Calculated properties

| crystal | space group | functional | result |
|---|---|---|---|
| In3P2Sb | I-4m2 | PBEsol | unit cell volume 339.1 Å³; number of atoms in the cell 12 |
| TiNbCo4 | F-43m | MACE-MPA-0 (machine-learned potential) | cell volume (Z = 4) 303.9 Å³; volume per atom 12.66 Å³ |
| Co3RuSi8 | C2/m | PBE | volume of the conventional unit cell (Z = 2) 321.6 Å³ |
| IrRuLa4 | Cmmm | PBEsol | unit cell volume (Z = 2) 379.2 Å³ |
| AlInS3 | P6_1 | HSE06 | cell volume 721.2 Å³; number of atoms in the cell 30 |
| iron palladium | R-3m | LDA | unit cell volume (hexagonal axes, 6 atoms) 76.88 Å³ |
| GeSi2O6 | C2 | rigid-ion Morse (force field) | unit-cell volume (Z = 2) 247.2 Å³ |
| AlNi8 | I4/mmm | MACE-MPA-0 (machine-learned potential) | volume of the unit cell 199.4 Å³; number of formula units Z 2 |
| CuNbSe2 | P6_3mc | PET-OMat-S (machine-learned potential) | unit-cell volume (Z = 2) 153.5 Å³ |
| RuTiPb2O6 | Pm | HSE06+D3 | conventional cell volume 137.1 Å³; number of atoms in the cell 10; volume per atom 13.71 Å³ |
| GaAlAs2 | P3m1 | PBE | unit cell volume 95.15 Å³; number of formula units Z 1 |
| BaAuRuO5 | Imma | r2SCAN | unit cell volume (Z = 4) 457.3 Å³ |